Simulation summary

Calculations on Rb2Li2HfSe4 in No. 12 with r2SCAN+rVV10 shifted to the HSE06 gap yield a calculated absorption onset relative to the band gap of 0.06 eV, an E_onset (direct absorption, α = 10/μm) of 3.31 eV, an α_dir(589 nm) of 2.9 per μm and an ideal solar cell efficiency η (thickness L = 0.5 μm, direct absorption) of 22.7 %.

Calculations on Rb2PuI6 in No. 2 with r2SCAN+rVV10 shifted to the HSE06 gap yield a calculated absorption onset relative to the band gap of 0.04 eV, an E_onset (direct absorption, α = 10/μm) of 1.93 eV, an α_dir(589 nm) of 13 per μm and an ideal solar cell efficiency η (thickness L = 0.5 μm, direct absorption) of 30.5 %.

With r2SCAN+U shifted to the HSE06 gap, we obtain for WP4O12 in No. 15 a calculated absorption onset relative to the band gap of 1.00 eV, an E_onset (direct absorption, α = 10/μm) of 4.62 eV, an α_dir(589 nm) of 0.068 per μm and an ideal solar cell efficiency η (thickness L = 0.5 μm, direct absorption) of 2.5 %.

Calculations on TeSe5 in No. 5 with r2SCAN+rVV10 shifted to the HSE06 gap yield a calculated absorption onset relative to the band gap of 0.12 eV, an E_onset (direct absorption, α = 10/μm) of 1.93 eV, an α_dir(589 nm) of 27 per μm and an ideal solar cell efficiency η (thickness L = 0.5 μm, direct absorption) of 28.2 %.